When AgScLa in P4/nmm is calculated with r2SCAN, the bare intraband plasma frequency ħω_p is 3.29 eV, the lowest principal unscreened plasma frequency is 2.92 eV, the lowest plasmon excitation energy is 6.20 eV, the plasmonic figure of merit −ε′/ε″ at 633 nm is 0.28, the total solar absorptance of an opaque surface is 43 % and the light transmittance τ<sub>v</sub> of a 10 nm layer is 27 %.
We ran r2SCAN on AuCu<sub>4</sub>Pt<sub>3</sub> in I4/mmm and found that its bare intraband plasma frequency ħω_p is 5.29 eV, its lowest principal unscreened plasma frequency is 4.95 eV, its plasmonic figure of merit −ε′/ε″ at 633 nm is 0.54, its total solar absorptance of an opaque surface is 32 %, its light transmittance τ<sub>v</sub> of a 10 nm layer is 26 % and its spectral width of the hyperbolic regime is 0.00 eV.
When AlAu<sub>4</sub>Ge in C2/c is calculated with r2SCAN, the bare intraband plasma frequency ħω_p is 5.74 eV, the lowest principal unscreened plasma frequency is 5.54 eV, the plasmonic figure of merit −ε′/ε″ at 633 nm is 0.85, the total solar absorptance of an opaque surface is 25 %, the light transmittance τ<sub>v</sub> of a 10 nm layer is 20 % and the spectral width of the hyperbolic regime is 0.00 eV.
We ran r2SCAN on LaAg6Zn2 in P4/mmm and found that its bare intraband plasma frequency ħω_p is 4.81 eV, its lowest principal unscreened plasma frequency is 4.51 eV, its lowest plasmon excitation energy is 7.99 eV, its plasmonic figure of merit −ε′/ε″ at 633 nm is 1.5, its total solar absorptance of an opaque surface is 23 % and its light transmittance τ<sub>v</sub> of a 10 nm layer is 34 %.
We ran r2SCAN+rVV10 on AgKSbSe<sub>3</sub> in P2<sub>1</sub>/m and found that its bare intraband plasma frequency ħω_p is 1.68 eV, its lowest principal unscreened plasma frequency is 0.95 eV, its lowest plasmon excitation energy is 14.26 eV, its total solar absorptance of an opaque surface is 71 %, its light transmittance τ<sub>v</sub> of a 10 nm layer is 68 % and its spectral width of the hyperbolic regime is 0.14 eV.
We ran r2SCAN on GaMnCrMo in F-43m and found that its bare intraband plasma frequency ħω_p is 3.70 eV, its lowest plasmon excitation energy is 15.82 eV, its total solar absorptance of an opaque surface is 47 %, its light transmittance τ<sub>v</sub> of a 10 nm layer is 19 % and its interband ε<sub>2</sub> averaged over 800–2500 nm is 23.
When Ir<sub>3</sub>Ru<sub>5</sub> in Cmmm is calculated with r2SCAN, the bare intraband plasma frequency ħω_p is 9.47 eV, the plasmonic figure of merit −ε′/ε″ at 633 nm is 0.51, the total solar absorptance of an opaque surface is 21 %, the light transmittance τ<sub>v</sub> of a 10 nm layer is 8 %, the spectral width of the hyperbolic regime is 0.00 eV and the interband ε<sub>2</sub> averaged over 800–2500 nm is 49.
When Hf2VCr3 in R-3m is calculated with r2SCAN, the bare intraband plasma frequency ħω_p is 2.86 eV, the lowest plasmon excitation energy is 9.21 eV, the plasmonic figure of merit −ε′/ε″ at 633 nm is 0.13, the total solar absorptance of an opaque surface is 38 %, the light transmittance τ<sub>v</sub> of a 10 nm layer is 16 % and the interband ε<sub>2</sub> averaged over 800–2500 nm is 50.
When SnY<sub>6</sub>S<sub>4</sub> in Cmcm is calculated with r2SCAN, the bare intraband plasma frequency ħω_p is 2.22 eV, the lowest principal unscreened plasma frequency is 1.69 eV, the lowest plasmon excitation energy is 15.73 eV, the plasmonic figure of merit −ε′/ε″ at 633 nm is 0.58, the total solar absorptance of an opaque surface is 45 % and the light transmittance τ<sub>v</sub> of a 10 nm layer is 48 %.
We ran r2SCAN on GaPd<sub>3</sub>Sc<sub>4</sub> in R-3m and found that its bare intraband plasma frequency ħω_p is 4.49 eV, its lowest principal unscreened plasma frequency is 3.99 eV, its lowest plasmon excitation energy is 12.66 eV, its plasmonic figure of merit −ε′/ε″ at 633 nm is 0.39, its total solar absorptance of an opaque surface is 41 % and its light transmittance τ<sub>v</sub> of a 10 nm layer is 51 %.
We ran r2SCAN on Mg3Rh2Ag3 in P-62m and found that its bare intraband plasma frequency ħω_p is 5.09 eV, its lowest principal unscreened plasma frequency is 4.61 eV, its lowest plasmon excitation energy is 7.74 eV, its plasmonic figure of merit −ε′/ε″ at 633 nm is 0.55, its total solar absorptance of an opaque surface is 34 % and its light transmittance τ<sub>v</sub> of a 10 nm layer is 32 %.
We ran r2SCAN on Y2ScIn3 in P4/mmm and found that its bare intraband plasma frequency ħω_p is 3.34 eV, its lowest principal unscreened plasma frequency is 2.52 eV, its lowest plasmon excitation energy is 12.55 eV, its plasmonic figure of merit −ε′/ε″ at 633 nm is 0.15, its total solar absorptance of an opaque surface is 41 % and its light transmittance τ<sub>v</sub> of a 10 nm layer is 21 %.
When YCo2B2C in I4/mmm is calculated with r2SCAN, the bare intraband plasma frequency ħω_p is 3.19 eV, the lowest principal unscreened plasma frequency is 2.71 eV, the lowest plasmon excitation energy is 19.36 eV, the total solar absorptance of an opaque surface is 43 %, the light transmittance τ<sub>v</sub> of a 10 nm layer is 20 % and the spectral width of the hyperbolic regime is 0.00 eV.
When Au<sub>4</sub>Mn in Immm is calculated with r2SCAN, the bare intraband plasma frequency ħω_p is 6.94 eV, the lowest principal unscreened plasma frequency is 6.71 eV, the plasmonic figure of merit −ε′/ε″ at 633 nm is 0.27, the total solar absorptance of an opaque surface is 33 %, the light transmittance τ<sub>v</sub> of a 10 nm layer is 33 % and the spectral width of the hyperbolic regime is 0.00 eV.
When AlMg<sub>2</sub>La in F-43m is calculated with r2SCAN, the bare intraband plasma frequency ħω_p is 3.44 eV, the lowest plasmon excitation energy is 12.11 eV, the total solar absorptance of an opaque surface is 38 %, the light transmittance τ<sub>v</sub> of a 10 nm layer is 12 % and the interband ε<sub>2</sub> averaged over 800–2500 nm is 38.
When Fe<sub>2</sub>VY in P4/mmm is calculated with r2SCAN, the bare intraband plasma frequency ħω_p is 3.92 eV, the lowest principal unscreened plasma frequency is 3.03 eV, the lowest plasmon excitation energy is 14.15 eV, the plasmonic figure of merit −ε′/ε″ at 633 nm is 0.15, the total solar absorptance of an opaque surface is 40 % and the light transmittance τ<sub>v</sub> of a 10 nm layer is 22 %.